Formula  Space group  Case  Method  Remark  Result
V2NiAl2B2  Cmmm  -3% biaxial strain in the (001) plane, other dimensions held  PBEsol+DMFT  -  Sommerfeld parameter γ 10.262 mJ/(mol K²)
TiCu2Si2  I4/mmm  -  r²SCAN  -  energy above the hull (EAH) 67 meV atom⁻¹; cohesive energy Ec 4.66 eV atom⁻¹; DOS at EF 0.22 per eV per atom; band-structure Sommerfeld coefficient γ_band 2.60 mJ/(mol K²); mass per unit volume 5.71 g/cm3
Ru2WAl  Fm-3m  -  r²SCAN  -  energy above the hull (EAH) 99 meV atom⁻¹; cohesive energy Ec 6.40 eV atom⁻¹; DOS at EF 0.85 per eV per atom; band-structure Sommerfeld coefficient γ_band 8.04 mJ/(mol K²); mass per unit volume 12.13 g/cm3; formation energy with SOC -0.355 eV atom⁻¹
CaZnUO5  P2_1/m  -  PET-OMat, harmonic, at constant volume, on a structure that the potential relaxed and DFT didn't  -  MLIP harmonic CV(298 K) 162.4 J/(mol K)
B6Co65Fe14Zr15 glass  -  -  r²SCAN  a learned potential made the glass  vibrational contribution to the entropy at 300 K 3.61 k_B per atom; zero-point vibrational energy 37.5 meV atom⁻¹
Ca2MnRh3Ge4  P-4m2  -  r²SCAN  -  energy above the hull (EAH) 117 meV atom⁻¹; cohesive energy Ec 4.59 eV atom⁻¹; DOS at EF 0.57 per eV per atom; band-structure Sommerfeld coefficient γ_band 13.4 mJ/(mol K²); mass per unit volume 6.75 g/cm3
Pd3Bi2S2  C2/m  -  r²SCAN  -  energy above the hull (EAH) 11 meV atom⁻¹; cohesive energy Ec 3.63 eV atom⁻¹; DOS at EF 0.28 per eV per atom; band-structure Sommerfeld coefficient γ_band 4.69 mJ/(mol K²); mass per unit volume 8.92 g/cm3; formation energy with SOC -0.357 eV atom⁻¹
Hf4ZrRh  P4/mmm  -  PBEsol+DMFT  -  Sommerfeld parameter γ 14.112 mJ/(mol K²)
Ba2Sn3  Cmce  -  r²SCAN  -  energy above the hull (EAH) 88 meV atom⁻¹; cohesive energy Ec 3.44 eV atom⁻¹; DOS at EF 0.59 per eV per atom; band-structure Sommerfeld coefficient γ_band 7.00 mJ/(mol K²); mass per unit volume 5.89 g/cm3; formation energy with SOC -0.670 eV atom⁻¹
V3Se2  I4/mmm  -  PBEsol+DMFT  -  Sommerfeld parameter γ 9.190 mJ/(mol K²)
Zr5Mn4Fe  P4/mmm  -  r²SCAN  -  energy above the hull (EAH) 124 meV atom⁻¹; cohesive energy Ec 4.61 eV atom⁻¹; DOS at EF 0.95 per eV per atom; band-structure Sommerfeld coefficient γ_band 22.4 mJ/(mol K²); mass per unit volume 6.54 g/cm3
SnMoS4  I4_1md  -  PBEsol+DMFT  -  Sommerfeld parameter γ 17.658 mJ/(mol K²)
Mg2Pd4GaSn  R-3m  -  r²SCAN  -  energy above the hull (EAH) 4 meV atom⁻¹; cohesive energy Ec 3.92 eV atom⁻¹; DOS at EF 0.29 per eV per atom; band-structure Sommerfeld coefficient γ_band 5.44 mJ/(mol K²); mass per unit volume 8.70 g/cm3; formation energy with SOC -0.679 eV atom⁻¹
CaIrZnGa  Amm2  -  r²SCAN  -  energy above the hull (EAH) 47 meV atom⁻¹; cohesive energy Ec 3.91 eV atom⁻¹; DOS at EF 0.37 per eV per atom; band-structure Sommerfeld coefficient γ_band 3.48 mJ/(mol K²); mass per unit volume 7.99 g/cm3; formation energy with SOC -0.516 eV atom⁻¹
amorphous Zn67Ga26In7 oxide  -  -  r²SCAN+rVV10  a learned potential made the glass  vibrational contribution to the entropy at 300 K 2.73 k_B per atom; zero-point vibrational energy 61.3 meV atom⁻¹
Nb2V5MnSiB4  P4/mcc  -  r²SCAN, harmonic  -  upper-to-lower edge frequency ratio of the lowest phonon band gap (r2SCAN, 1 if no gap) 1.21; zero-point energy (r2SCAN) 69.0 meV atom⁻¹; vibrational contribution to the entropy at 298 K using the r²SCAN functional 212 J/(mol K)